Simulation summary

| Crystal | Symmetry | Functional | Result |
|---|---|---|---|
| RhVGe | Pnma | r2SCAN + spin-orbit coupling | V orbital moment for magnetization along the a axis -0.014 Bohr magnetons |
| MnNbZr | I4mm | r2SCAN + spin-orbit coupling | niobium orbital moment m_orb for S ∥ c -0.021 Bohr magnetons; Nb orbital moment for magnetization along the a axis -0.018 Bohr magnetons |
| VZr3F15 | R-3c | r2SCAN + spin-orbit coupling | vanadium orbital moment m_orb for S ∥ c -0.029 Bohr magnetons; V orbital moment for magnetization along the a axis -0.041 Bohr magnetons |
| Pt12VTi3 | P4/mmm | r2SCAN + spin-orbit coupling | vanadium orbital moment m_orb for S ∥ c 0.012 Bohr magnetons; V orbital moment for magnetization along the a axis 0.011 Bohr magnetons |
| Fe2PtGa | P4/mmm | r2SCAN + spin-orbit coupling | μ_orb of Pt (spins ∥ [110]) 0.045 Bohr magnetons |
| GaIn2Co2Sc5 | P4/mbm | r2SCAN + spin-orbit coupling | cobalt orbital moment m_orb for S ∥ c 0.021 Bohr magnetons; Co orbital moment for magnetization along the a axis 0.031 Bohr magnetons |
| Ir9CrNb2 | P4/mmm | r2SCAN + spin-orbit coupling | chromium orbital moment m_orb for S ∥ c 0.053 Bohr magnetons; Cr orbital moment for magnetization along the a axis 0.031 Bohr magnetons |
| Pt5Ni2V | Pbam | r2SCAN + spin-orbit coupling | vanadium orbital moment m_orb for S ∥ c 0.031 Bohr magnetons; m_orb(V) for M ∥ b 0.019 Bohr magnetons |
| Fe2NiRh9 | P4/mmm | r2SCAN + spin-orbit coupling | nickel orbital moment m_orb for S ∥ c 0.060 Bohr magnetons; Ni orbital moment for magnetization along the a axis 0.068 Bohr magnetons |
| Mn4CrMo | F-43m | r2SCAN + spin-orbit coupling | m_orb(Cr) for M ∥ b -0.026 Bohr magnetons |
| Pt4Rh3V2 | C2/m | r2SCAN + spin-orbit coupling | m_orb(V) for M ∥ b 0.016 Bohr magnetons |
| Ga4Fe4Ca3 | I-43m | r2SCAN + spin-orbit coupling | Fe orbital moment for magnetization along the a axis 0.047 Bohr magnetons |
| CoFe2Ge | F-43m | r2SCAN + spin-orbit coupling | Co orbital moment for magnetization along the a axis 0.046 Bohr magnetons |
| VCrO4 | C2/m | r2SCAN + spin-orbit coupling | m_orb(Cr) for M ∥ b -0.028 Bohr magnetons; m_orb(V) for M ∥ b -0.005 Bohr magnetons; Cr orbital magnetic moment (spin quantization axis along [1 0 0.44]) -0.027 Bohr magnetons; V orbital magnetic moment (spin quantization axis along [1 0 0.44]) -0.005 Bohr magnetons |
| Cu2Na2TeO6 | C2/m | r2SCAN + spin-orbit coupling | Cu orbital magnetic moment (spin quantization axis along [−0.14 1 −0.12]) 0.026 Bohr magnetons; Cu orbital magnetic moment (spin quantization axis along [1 0.07 0.82]) 0.026 Bohr magnetons |
| CoSc2P | Amm2 | r2SCAN + spin-orbit coupling | m_orb(Co) for M ∥ b 0.056 Bohr magnetons |
| Ni9V2Ge | P4/mmm | r2SCAN + spin-orbit coupling | vanadium orbital moment m_orb for S ∥ c -0.011 Bohr magnetons; V orbital moment for magnetization along the a axis -0.009 Bohr magnetons |
| α-MoCl3 | C2/m | r2SCAN + spin-orbit coupling | μ_orb of Mo (spins ∥ [103]) -0.055 Bohr magnetons |
| Zn2Rh4MnHf | P4/mmm | r2SCAN + spin-orbit coupling | m_orb(Rh) for M ∥ b -0.012 Bohr magnetons; Rh orbital moment for magnetization along the a axis 0.000 Bohr magnetons |
| RhMn2Te6 | P-31m | r2SCAN + spin-orbit coupling | rhodium orbital moment m_orb for S ∥ c 0.015 Bohr magnetons; μ_orb of Mn (spins ∥ [1 −1 0]) 0.049 Bohr magnetons; μ_orb of Rh (spins ∥ [1 −1 0]) 0.025 Bohr magnetons |
| CrLi6I8 | I4/mmm | r2SCAN + spin-orbit coupling | chromium orbital moment m_orb for S ∥ c 0.029 Bohr magnetons |
| Pd4Mn | I4/m | r2SCAN + spin-orbit coupling | palladium orbital moment m_orb for S ∥ c 0.002 Bohr magnetons; Pd orbital moment for magnetization along the a axis -0.001 Bohr magnetons |
| CoTi4Zr | C2/m | r2SCAN + spin-orbit coupling | m_orb(Co) for M ∥ b 0.046 Bohr magnetons |
| Rh3Cr | Pm-3m | r2SCAN + spin-orbit coupling | Cr orbital moment for magnetization along the a axis 0.005 Bohr magnetons |
| Co3Nb2Ge | P63/mmc | r2SCAN + spin-orbit coupling | niobium orbital moment m_orb for S ∥ c -0.010 Bohr magnetons; cobalt orbital moment m_orb for S ∥ c 0.068 Bohr magnetons; Co orbital moment for magnetization along the a axis 0.084 Bohr magnetons |
| FeRb4S4 | P42/nmc | r2SCAN + spin-orbit coupling | S orbital moment for magnetization along the a axis -0.002 Bohr magnetons |
| CrYBr6 | C2 | r2SCAN + spin-orbit coupling | m_orb(Cr) for M ∥ b 0.016 Bohr magnetons |
| Cu4PtNi4 | I4/mmm | r2SCAN + spin-orbit coupling | Ni orbital moment for magnetization along the a axis 0.033 Bohr magnetons; nickel orbital moment m_orb for S ∥ c 0.047 Bohr magnetons |
| MgV4S8 | F-43m | r2SCAN + spin-orbit coupling | V orbital moment for magnetization along the a axis -0.017 Bohr magnetons |
| Ga2FeHf6 | P-62m | r2SCAN + spin-orbit coupling | μ_orb of Fe (spins ∥ [210]) 0.022 Bohr magnetons |
| Pt2Pd5Ni2 | C2/m | r2SCAN + spin-orbit coupling | m_orb(Pt) for M ∥ b 0.118 Bohr magnetons |
| Ni4V3Si4 | Immm | r2SCAN + spin-orbit coupling | m_orb(Ni) for M ∥ b 0.006 Bohr magnetons |